Calculated properties

| formula | space group | case | functional | remark | result |
|---|---|---|---|---|---|
| Sc2CuGe2 | No. 12 | - | rev-vdW-DF2 | - | density of states within about 0.2 eV of the Fermi level 0.619 states/eV per atom |
| CsCl-type VRu | - | at 8 GPa | vdW-DF-cx | - | density of states within about 0.2 eV of the Fermi level 1.573 states/eV per atom; mean Fermi velocity 3.159 10⁵ m/s |
| Mg2Sc6NO | Fm-3m | - | MS0 | doubtful: the average over energy may be far from the value at the Fermi level itself, and can even change the other way | density of states within about 0.2 eV of the Fermi level 0.439 states/eV per atom |
| Sn4Si3C | No. 156 | - | PBEsol | - | density of states within about 0.2 eV of the Fermi level 0.148 states/eV per atom; shear modulus (Hill average) 36.05 GPa; Young's modulus (Hill average) 91.98 GPa; elastic constant C11 114.1 GPa; elastic constant C12 48.37 GPa; elastic constant C13 34.03 GPa |
| Ca2TaCo4Si3 | No. 115 | - | r2SCAN | - | density of states within about 0.2 eV of the Fermi level 0.664 states/eV per atom; shear modulus (Hill average) 61.43 GPa; Young's modulus (Hill average) 159.1 GPa; elastic constant C11 199.7 GPa; elastic constant C12 116.1 GPa; elastic constant C13 92.00 GPa |
| 1T-TaSe2 | P-3m1 | - | BEEF-vdW | - | density of states within about 0.2 eV of the Fermi level 0.563 states/eV per atom; mean Fermi velocity 4.741 10⁵ m/s; shear modulus (Hill average) 16.74 GPa; Young's modulus (Hill average) 39.17 GPa; elastic constant C11 116.1 GPa; elastic constant C12 18.31 GPa |
| Ca2PdAu | - | (010) film, about 9 Å thick (on the ordered crystal's own axes), with Cu for the outermost Au | LDA | doubtful | density of states within about 0.2 eV of the Fermi level 0.448 states/eV per atom |
| TiIrAl2 | No. 119 | (100) facet, 9.7 Å film | MS-B86bl | - | density of states within about 0.2 eV of the Fermi level 0.608 states/eV per atom |
| LaRhAl2 | - | film with its surfaces parallel to the (001) planes, about 11 Å thick (on the ordered crystal's own axes), with Sn for the outermost Al | PBEsol | - | density of states within about 0.2 eV of the Fermi level 0.708 states/eV per atom |
| Sc2Cu2Sn | No. 127 | - | PBEsol | - | density of states within about 0.2 eV of the Fermi level 0.475 states/eV per atom; shear modulus (Hill average) 54.27 GPa; Young's modulus (Hill average) 137.7 GPa; elastic constant C11 171.7 GPa; elastic constant C12 62.18 GPa; elastic constant C13 75.20 GPa |
| AgB | No. 166 | - | WC | - | density of states within about 0.2 eV of the Fermi level 0.269 states/eV per atom |
| Y2Rh2Zn | Immm | (010) surface, 5.8 Å film | HSE06 | doubtful | density of states within about 0.2 eV of the Fermi level 0.354 states/eV per atom |
| Ca2ZnIn3 | No. 8 | - | PBEsol | - | density of states within about 0.2 eV of the Fermi level 0.376 states/eV per atom; shear modulus (Hill average) 27.57 GPa; Young's modulus (Hill average) 69.08 GPa; Drude plasma energy (mean over directions) 3.810 eV; resistivity times mean free path, ρλ (mean over directions) 20.56 10⁻¹⁶ Ω m²; Poisson's ratio (Hill average) 0.253 |
| SnPbSi | P-3m1 | - | r2SCAN+SOC | - | density of states within about 0.2 eV of the Fermi level 0.182 states/eV per atom |
| TaPt6Sn | No. 123 | - | OFR2 | - | density of states within about 0.2 eV of the Fermi level 0.522 states/eV per atom |
| YPb | No. 63 | - | PBEsol | - | density of states within about 0.2 eV of the Fermi level 0.593 states/eV per atom; mean Fermi velocity 4.573 10⁵ m/s |